DFT results

Q: What does rev-vdW-DF2 give for Bi₃InS₆ [P2₁/m]?
A: The average volume per atom is 24.5 Å3/atom.